When the interface of SrHfO3 with LaScO3 on SrHfO3(001) is calculated with a dielectric-dependent hybrid+SOC (remark: this method failed a lab check: barrier for electrons), the electron barrier from the first layer into the second is 0.173 eV.

When the interface of InAlAs (62.5% In) with InGaAs (68.75% In) on InP(001) is calculated with HSE06+SOC, the electron barrier from the first layer into the second is -0.461 eV, the hole barrier from the first layer into the second is -0.210 eV, the calculated first layer's gap is 1.149 eV and the calculated second layer's gap is 0.477 eV.

When the interface of NaNbO3 with La0.5Y0.5GaO3 on La0.5Y0.5GaO3(001) is calculated with a dielectric-dependent hybrid+SOC (remark: this method failed a lab check: barrier for electrons), the electron barrier from the first layer into the second is 2.642 eV.

We ran HSE06+SOC on the interface of Hg0.5Zn0.5S0.0625Se0.9375 with CdMgS (81.25% Cd) on InP(001) and found that its electron barrier from the first layer into the second is 0.645 eV, its hole barrier from the first layer into the second is 0.912 eV, its calculated first layer's gap is 0.876 eV and its calculated second layer's gap is 2.43 eV.

We ran HSE06+SOC on the interface of InAlN (12.5% In) with AlGaN (43.75% Al) on AlN(0001) and found that its electron barrier from the first layer into the second is -0.054 eV, its calculated first layer's gap is 4.462 eV and its calculated second layer's gap is 4.265 eV.

We ran a dielectric-dependent hybrid+SOC on the interface of Ba0.5Pb0.5SnO3 with SrHf0.75Sn0.25O3 on Ba0.5Pb0.5SnO3(001) (remark: this method failed a lab check: barrier for electrons) and found that its electron barrier from the first layer into the second is 3.12 eV.

When Si0.3125Ge0.6875/Ge on Si0.25Ge0.75(001) is calculated with HSE06+SOC, the electron barrier from the first layer into the second is 0.102 eV, the hole barrier from the first layer into the second is -0.300 eV, the calculated first layer's gap is 0.902 eV and the calculated second layer's gap is 0.704 eV.

We ran HSE06+SOC on GaSb/In0.6875Al0.3125As0.75Sb0.25 on In0.75Al0.25As(001) and found that its electron barrier from the first layer into the second is -0.548 eV, its hole barrier from the first layer into the second is 0.541 eV, its calculated first layer's gap is 0.687 eV and its calculated second layer's gap is 0.681 eV.

We ran HSE06+SOC on In0.4375Ga0.5625As0.1875P0.8125/In0.125Al0.5Ga0.375As on GaAs(001) and found that its electron barrier from the first layer into the second is 0.255 eV, its hole barrier from the first layer into the second is -0.142 eV, its calculated first layer's gap is 1.740 eV and its calculated second layer's gap is 1.853 eV.

We ran HSE06+SOC on the interface of AlGaSb (62.5% Al) with AlSb on Al0.625Ga0.375Sb(001) and found that its electron barrier from the first layer into the second is 0.032 eV, its hole barrier from the first layer into the second is 0.169 eV, its calculated first layer's gap is 1.310 eV and its calculated second layer's gap is 1.511 eV.

When the interface of AlGaSb (62.5% Al) with InAlSb (18.75% In) on In0.1875Al0.8125Sb(001) is calculated with HSE06+SOC, the electron barrier from the first layer into the second is 0.135 eV, the hole barrier from the first layer into the second is 0.152 eV, the calculated first layer's gap is 1.20 eV and the calculated second layer's gap is 1.48 eV.

When the interface of SiGe (40.625% Ge) with Si0.21875Ge0.65625Sn0.125 on Si0.25Ge0.75(001) is calculated with HSE06+SOC, the electron barrier from the first layer into the second is 0.319 eV, the hole barrier from the first layer into the second is -0.519 eV, the calculated first layer's gap is 0.772 eV and the calculated second layer's gap is 0.572 eV.

We ran HSE06+SOC on In0.125Ga0.875As/GaAs0.625P0.375 on GaAs(001) and found that its electron barrier from the first layer into the second is 0.347 eV, its hole barrier from the first layer into the second is 0.169 eV, its calculated first layer's gap is 1.089 eV and its calculated second layer's gap is 1.605 eV.

When the interface of BaSn0.75Ge0.25O3 with Sr0.5Ca0.5HfO3 on KTaO3(001) is calculated with a dielectric-dependent hybrid+SOC (remark: this method failed a lab check: barrier for electrons), the electron barrier from the first layer into the second is 3.464 eV.

When the interface of Hg0.25Zn0.25Mg0.5Se with MgSSe (68.75% Se) on InP(110) is calculated with HSE06+SOC, the electron barrier from the first layer into the second is 0.865 eV, the hole barrier from the first layer into the second is 0.768 eV, the calculated first layer's gap is 1.98 eV and the calculated second layer's gap is 3.61 eV.

We ran HSE06+SOC on the interface of AlGaN (62.5% Al) with AlGaN (87.5% Al) on Al0.625Ga0.375N(0001) and found that its electron barrier from the first layer into the second is 0.373 eV, its calculated first layer's gap is 4.61 eV and its calculated second layer's gap is 5.13 eV.